NbTe4Br (space group C2/c)
functional: AMSET without the carriers' screening of phonons (r2SCAN's bands fitted to HSE06's, with spin-orbit coupling)
Seebeck coefficient calculated with AMSET at 600 K and an electron concentration of 10¹⁹ cm⁻³: -433 μV/K
intrinsic electron–polar-phonon scattering rate at 600 K: 212.5 per ps
Fröhlich scattering fraction for electrons in the impurity-free crystal at 600 K: 87 %